DFT results

PBE+D3(BJ) run on tetragonal tin monoxide, freestanding sheet, 2-layer-thick film finished: cleavage energy = 0.57 J/m²
r²SCAN run on RaOs2O6 (Fd-3m) finished: ρ_calc = 9.03 g cm⁻³, energy relative to competing phases = -8 meV per atom, cohesive energy of the solid = 5.49 eV per atom